Within DFT (r2SCAN), YNiSi2 (R-3m) is found to have a Re(ε) at 633 nm of 7.6 and an Im(ε) at 633 nm of 16.
Mn3Fe (Cmcm) was studied in DFT (r2SCAN), where its μ_0M_s equals 1.14 T and its spin polarization of the density of states at the Fermi level equals -30 %.
CaBr2 (R-3m) was studied in HSE06+BSE, where its exciton binding energy (lowest direct state) equals 1.007 eV, its photon energy of the first optically allowed exciton resonance equals 5.189 eV and its n_BSE(589 nm) equals 1.858.
Y3ScC2Te2 (P3m1) was studied in DFT (r2SCAN), where its interband part of Im ε(ω) at a photon energy of 0.5 eV equals 1.9, its interband part of Im ε(ω) at a photon energy of 0.75 eV equals 1.2, its interband part of Im ε(ω) at a photon energy of 1 eV equals 5.9, its interband part of Im ε(ω) at a photon energy of 1.25 eV equals 6.6, its interband part of Im ε(ω) at a photon energy of 1.5 eV equals 9.3 and its interband part of Im ε(ω) at a photon energy of 2 eV equals 9.9.
Within DFT (r2SCAN), Sc3IrZn (Cmcm) is found to have a C44 of 60.5 GPa, a C55 of 40.3 GPa and a C66 of 59.4 GPa.
Within r2SCAN+rVV10, the RuAl(110)–ScN(001) interface (remark: this method failed its lab check) is found to have an interfacial work of separation of 1.74 J/m2, a W_adh (upper limit 2 × metal surface energy) of 1.74 J/m2 and a contact angle of 111 degrees.
Within TM, Ge2Si (Imm2) (uniaxial [001] strain of -3%) (remark: doubtful: the cell isn't fully relaxed) is found to have a strain-induced change in total energy of 6.104 meV atom⁻¹ and a tension-positive uniaxial stress of -2.784 GPa.
Within r2SCAN with spin–orbit coupling, CB electrons in dirubidium carbonate (Rb2CO3) (P2_1/c) is found to have a Seebeck coefficient at 600 K and a carrier concentration of 1e+18 cm⁻³ of -511 μV/K, a Seebeck coefficient at 600 K and a carrier concentration of 1e+19 cm⁻³ of -315 μV/K and a Seebeck coefficient at 600 K and a carrier concentration of 1e+20 cm⁻³ of -138 μV/K.